1. beta-copper tetraborate, at 300 kelvin: r2SCAN meta-GGA intragranular κ_lat along the a axis (grain size 100 nm) 12 W/m-K, phonon thermal conductivity in the b direction inside one 100 nm grain 11 W/m-K, grain-interior phonon thermal conductivity parallel to c at 100 nm grain size 19 W/m-K
2. IrS4 (space group #14), at 600 kelvin: r2SCAN+rVV10 (remark: metallic, and in good metals electrons carry most of the heat; the lattice part leaves out scattering by electrons, so may be too high) intragranular κ_lat along the a axis (grain size 100 nm) 1.9 W/m-K, phonon thermal conductivity in the b direction inside one 100 nm grain 5.0 W/m-K, grain-interior phonon thermal conductivity parallel to c at 100 nm grain size 6.4 W/m-K
3. Zn2GeSiAs4 (space group #121), at 600 kelvin: r2SCAN meta-GGA intragranular κ_lat along the a axis (grain size 100 nm) 5.7 W/m-K, phonon thermal conductivity in the b direction inside one 100 nm grain 5.7 W/m-K, grain-interior phonon thermal conductivity parallel to c at 100 nm grain size 4.2 W/m-K
4. MgGa2Te4 (space group R-3m), at 300 K: r2SCAN+rVV10 intragranular κ_lat along the a axis (grain size 100 nm) 4.2 W/m-K, phonon thermal conductivity in the b direction inside one 100 nm grain 4.2 W/m-K, grain-interior phonon thermal conductivity parallel to c at 100 nm grain size 0.52 W/m-K
5. CdAl4P4Se (space group R3m), at 600 K: r2SCAN meta-GGA intragranular κ_lat along the a axis (grain size 100 nm) 7.7 W/m-K, phonon thermal conductivity in the b direction inside one 100 nm grain 7.7 W/m-K, grain-interior phonon thermal conductivity parallel to c at 100 nm grain size 1.3 W/m-K
6. MoMg3N4 (space group #31), at 300 kelvin: r2SCAN meta-GGA intragranular κ_lat along the a axis (grain size 100 nm) 17 W/m-K, phonon thermal conductivity in the b direction inside one 100 nm grain 13 W/m-K, grain-interior phonon thermal conductivity parallel to c at 100 nm grain size 22 W/m-K
7. itsiite (CaBa2Si4B2O14), at 600 kelvin: r2SCAN meta-GGA intragranular κ_lat along the a axis (grain size 100 nm) 1.5 W/m-K, phonon thermal conductivity in the b direction inside one 100 nm grain 1.5 W/m-K, grain-interior phonon thermal conductivity parallel to c at 100 nm grain size 1.2 W/m-K
8. LaAs2P (space group #6), at 600 kelvin: r2SCAN meta-GGA (remark: metallic, and in good metals electrons carry most of the heat; the lattice part leaves out scattering by electrons, so may be too high) intragranular κ_lat along the a axis (grain size 100 nm) 1.7 W/m-K, phonon thermal conductivity in the b direction inside one 100 nm grain 2.9 W/m-K, grain-interior phonon thermal conductivity parallel to c at 100 nm grain size 1.8 W/m-K
9. RbGeIO6 (space group #149), at 300 kelvin: r2SCAN meta-GGA intragranular κ_lat along the a axis (grain size 100 nm) 6.7 W/m-K, phonon thermal conductivity in the b direction inside one 100 nm grain 6.7 W/m-K, grain-interior phonon thermal conductivity parallel to c at 100 nm grain size 1.0 W/m-K
10. BaRuTeO6 (space group P312), at 600 K: r2SCAN meta-GGA intragranular κ_lat along the a axis (grain size 100 nm) 2.9 W/m-K, phonon thermal conductivity in the b direction inside one 100 nm grain 2.9 W/m-K, grain-interior phonon thermal conductivity parallel to c at 100 nm grain size 1.3 W/m-K
11. NaGe3P3 (space group Pmc21), at 600 K: r2SCAN meta-GGA intragranular κ_lat along the a axis (grain size 100 nm) 3.5 W/m-K, phonon thermal conductivity in the b direction inside one 100 nm grain 0.37 W/m-K, grain-interior phonon thermal conductivity parallel to c at 100 nm grain size 0.78 W/m-K
12. Pb2O3 (space group P21/c), at 600 K: r2SCAN meta-GGA intragranular κ_lat along the a axis (grain size 100 nm) 1.0 W/m-K, phonon thermal conductivity in the b direction inside one 100 nm grain 1.2 W/m-K, grain-interior phonon thermal conductivity parallel to c at 100 nm grain size 1.2 W/m-K